First-principles data

Formula; Symmetry; Theory; r2SCAN gap without SOC [eV]
C8H12N2O3; P21; r²SCAN; 4.96
monoclinic K₂LaS₄Y; P2/m; r²SCAN; 2.78
trigonal AgP₂S₆Y; P3̄1c; r²SCAN; 2.43
monoclinic O₉P₂Ti₂; C2/m; r²SCAN; 3.04
orthorhombic B₂NbO₆Rb; Pmn2₁; r²SCAN; 3.82
hexagonal HgK₆Se₄; P6₃mc; r²SCAN; 1.80
triclinic C₁₀H₇N₃; P1̄; r²SCAN; 2.59